First-principles data

scheelite NbYO4
functional: GGA-PBEsol
unit cell volume (24 atoms): 291.1 Å³

Ho3Au4Sb4 (space group P-43m)
functional: r²SCAN
unit cell volume (Z = 1): 283.4 Å³

TcFe12 (space group R-3)
functional: r²SCAN
volume of the unit cell (hexagonal axes): 466.0 Å³
number of formula units Z: 3

Al3KGe (space group #129)
functional: r2SCAN+rVV10
unit cell volume (Z = 2): 211.8 Å³

Re2Mo2S3Te5 (space group #156)
functional: rVV10
volume of the unit cell (12 atoms): 278.6 Å³

1T'-MoTe2
functional: r2SCAN+D4
unit cell volume: 315.8 Å³
number of formula units Z: 4

antifluorite Mg2Sn (space group Fm-3m)
functional: GGA-PBEsol
unit cell volume: 306.4 Å³
number of formula units Z: 4
volume per atom: 25.53 Å³

Hf2GaSb3 (space group P-4m2)
functional: GGA-PBEsol
cell volume (Z = 1): 129.1 Å³